{"compound": "ScZr2N3", "system": "(10-10)-oriented film, thickness ≈ 11 Å, indexed as {211} in the underlying cubic cell, C substituted for the outermost N", "method": "DFT-PBEsol", "average DOS within approximately ±0.2 eV of the Fermi level [states/eV per atom]": 0.494}